Simulation summary

trigonal GaAl3P3As (P3m1, No. 156) | GGA-PBEsol | unit-cell volume: 167.6 Å³ | number of formula units Z: 1 | volume per atom: 20.95 Å³
hexagonal CdS | MACE-MPA-0+D3(BJ) (machine-learned potential) | unit-cell volume: 101.3 Å³ | number of atoms in the cell: 4
monoclinic In2Ga2S3Te (Cm, No. 8) | r2SCAN+D3(BJ) | unit-cell volume: 417.4 Å³ | number of formula units Z: 2
orthorhombic perovskite AgNbO3 (Pbcm, No. 57) | r2SCAN+D3 | unit-cell volume (Z = 8): 484.0 Å³